Simulation summary

DFT-r2SCAN gives Zr5Si3Sb (P63/mcm) a σ_abs/V for a small spherical nanoparticle in water at λ = 400–700 nm of 13 μm²/μm³ and a σ_abs/V for a small spherical nanoparticle in water at λ = 700–1350 nm of 4.5 μm²/μm³. DFT-PBEsol predicts that ilmenite CoMnO3 has a lowest ω_opt(Γ) (< 0 if imaginary) of 165.3 cm⁻¹. DFT-r2SCAN gives orthorhombic TiV6Mo5 (Cmmm, no. 65) a (ρλ)_max (worst transport axis) of 10.2 ×10⁻¹⁶ Ω m² and a current spin polarisation P of 7 %. r2SCAN, against HSE06's band edges predicts that Mn_B in monoclinic tetraboron carbide (Cm, no. 8) has a donor level below the CBM of 2.62 eV, an acceptor CTL w.r.t. VBM of 3.14 eV and a depth of the defect's deepest level from the nearer band edge of 1.18 eV. r2SCAN with spin–orbit coupling predicts that CB electrons in monoclinic Hf2ZrNiPd3As4 (Pm, no. 6) (remark: The undoped crystal's own electrons and holes change the coefficient by 10 μV/K or more up to 10²⁰ per cm³ at 300 K, up to 10²¹ at 600 K and up to 10²¹ at 900 K, and the second set's often at heavier doping and lower temperature too. Those values, of which some even have their sign reversed, hang on the overlap, and on giving electrons and holes the same relaxation time. r2SCAN can close a real gap. HSE06 gives these bands no gap) has a thermopower at 600 K for a doping level of 1e+18 cm⁻³ of 2 uV/K, a thermopower at 600 K for a doping level of 1e+19 cm⁻³ of 2 uV/K, a thermopower at 600 K for a doping level of 1e+20 cm⁻³ of -5 uV/K and a thermopower at 600 K for a doping level of 1e+21 cm⁻³ of -47 uV/K. r2SCAN shifted to the HSE06 gap predicts that monoclinic K3Sr2PuO6 (C2/m, no. 12) has a refractive index n for 589 nm light polarised normal to (001) of 1.79, a refractive index for 589 nm light polarised at an angle of 18° to the b-axis of 1.84 and a RI at 589 nm (vibration direction 18° from a) of 1.84. DFT-r2SCAN predicts that tetragonal Ca2AgAl7 (P4mm, no. 99) has a density of states within about 0.4 eV of the Fermi energy of 0.231 states/eV per atom. r2SCAN+rVV10 predicts that rhombohedral ordered Sn0.25Ge0.75I2 (R-3m, no. 166) has a mean Bader atomic volume of tin of 24.2 Å^3, a mean Bader atomic volume of germanium of 19.5 Å^3 and a mean Bader atomic volume of iodine of 45.1 Å^3. DFT-r2SCAN predicts that Y4NiSb (P21/m) has an unscreened plasma frequency of 1.83 eV, a vF,rms of 2.48 ×10⁵ m/s, a resistivity–mean free path product (ρλ) of 38.9 ×10⁻¹⁶ Ω m², a smallest principal plasma frequency of 1.67 eV, a ħω_p (max) of 2.06 eV and a resistivity × MFP along the best axis of 32.9 ×10⁻¹⁶ Ω m². SG4 gives rhombohedral LZC (R-3, no. 148) a mean clamped-ion dielectric constant of 3.205, an isotropically averaged refractive index n(λ → ∞) of 1.790 and an extraordinary minus ordinary refractive index of -0.134. rMS-RPBEl predicts that neutral In_Ga (next to 3 As and 1 P) in monoclinic In3Ga2P2As3 (Cm, no. 8) (30 atoms per supercell) has a computed largest gap near EF of 0.461 eV and a computed highest occupied to lowest unoccupied eigenvalue gap of 0.461 eV. DFT-r2SCAN gives tetragonal CaRh2GaGe (I4mm, no. 107) a nearest-neighbour bond length d(Rh–Ge) of 2.42 angstrom, a nearest-neighbour bond length d(Rh–Ga) of 2.46 angstrom and a nearest-neighbour bond length d(Ca–Ga) of 3.24 angstrom. DFT-r2SCAN predicts that rhombohedral Sc8CO3N4 (R-3m, no. 166) has an unscreened plasma frequency of 4.41 eV, a vF,rms of 6.89 ×10⁵ m/s, a resistivity–mean free path product (ρλ) of 17.5 ×10⁻¹⁶ Ω m², a smallest principal plasma frequency of 4.35 eV, a ħω_p (max) of 4.44 eV and a resistivity × MFP along the best axis of 17.4 ×10⁻¹⁶ Ω m². DFT-r2SCAN gives monoclinic Li4GaRuO6 (C2, no. 5) a net magnetic moment μ of 0.00 μB/atom. r2SCAN+SOC gives Mg2Cd3S4Se (R3m) an E_form of -1.13 eV per atom. r2SCAN with HSE06 band edges gives Tl_Pb in orthorhombic lead tetraborate (Pmn21, no. 31) a N_unpaired (q = +1) of 0.00, a N_unpaired (q = 0) of 1 and a N_unpaired (q = -1) of 0.00. DFT-r2SCAN gives orthorhombic Y3Rh2Si3 (Cmcm, no. 63) a density ρ of 6.04 g cm⁻³, a ΔE vs. competing phases of 5 meV per atom, a cohesive energy per atom of 5.71 eV per atom and a density of states at the Fermi level of 0.47 per eV per atom. DFT-r2SCAN predicts that the (100) surface of CaHfIr (P4/nmm) (4.5 Å film) has a surface energy σ of 1.07 J m⁻². r2SCAN+U+rVV10 gives tetragonal K2WBr6 (I4/m, no. 87) a highest lattice vibrational frequency of 235 cm⁻¹, a highest zone-center longitudinal optical phonon frequency of 233 cm⁻¹, an average phonon wavenumber of 106 cm⁻¹, a TD derived from the average phonon frequency of 203 K, a largest phonon band gap of 37 cm⁻¹ and a zero-point vibrational energy of 19.7 meV per atom. DFT-HSE06 predicts that the inner-shell 4f7/2 electrons of Ta atoms in orthorhombic TaSbO4 (Pnna, no. 52) has a core-level binding energy referenced to the VBM of 23.26 eV. r2SCAN+rVV10 and r2SCAN gives trigonal SrBr2·6H2O (P321, no. 150) an elastic tensor component C11 of 41.0 GPa, an elastic tensor component C12 of 25.4 GPa, an elastic tensor component C13 of 13.2 GPa, an elastic tensor component C33 of 32.6 GPa, an elastic tensor component C44 of 10.4 GPa and an elastic tensor component C14 of -0.7 GPa. DFT-r2SCAN gives orthorhombic YIr2Ga3 (Cmcm, no. 63) a g(EF) of 0.33 per eV per atom. r2SCAN+rVV10 predicts that orthorhombic Rb3TlTe2 (Ibam, no. 72) has a me* of 1.00 mₑ. r2SCAN+D3(BJ) predicts that monoclinic Ga2STe2 (C2/m, no. 12) (applied [001]–[010] shear of +3.6%) has a computed bandgap of 1.13 eV.